First-principles data

According to r2SCAN meta-GGA, tetragonal Rh4MnLa2Ge3 [P-4m2, #115] has a total magnetic moment per atom of 0.00 μ_B/atom.